Calculated properties

According to r2SCAN meta-GGA, triclinic Ag2HfGeO5 (space group P-1) has a theoretical smallest direct band-gap energy Eg,dir of 1.68 eV.